DFT-HSE06 gives DyAsS (Pnma) a σ_aa/τ at zero doping and T = 300 K of 0.094 ×10¹⁸ per Ω m s, a σ_aa/τ at zero doping and T = 600 K of 0.22 ×10¹⁸ per Ω m s, a σ_aa/τ at zero doping and T = 900 K of 0.37 ×10¹⁸ per Ω m s, an intrinsic σ/τ along b at 300 K of 8.7 ×10¹⁸ per Ω m s, an intrinsic σ/τ along b at 600 K of 23 ×10¹⁸ per Ω m s and an intrinsic σ/τ along b at 900 K of 38 ×10¹⁸ per Ω m s.
r2SCAN with spin–orbit coupling predicts that Bi3InTe6 (R3m, rhombohedral) (remark: The undoped crystal's own electrons and holes change the coefficient by 10 μV/K or more up to 10¹⁹ per cm³ at 300 K, up to 10²⁰ at 600 K and up to 10²⁰ at 900 K, and the second set's often at heavier doping and lower temperature too. Those values, of which some even have their sign reversed, hang on the gap, and on giving electrons and holes the same relaxation time. r2SCAN usually makes a gap too narrow. HSE06 gives these bands a gap of 0.03 eV) has an intrinsic conductivity per unit relaxation time (σ/τ) at T = 300 K of 0.73 ×10¹⁸ per Ω m s, an intrinsic conductivity per unit relaxation time (σ/τ) at T = 600 K of 2.0 ×10¹⁸ per Ω m s and an intrinsic conductivity per unit relaxation time (σ/τ) at T = 900 K of 3.7 ×10¹⁸ per Ω m s.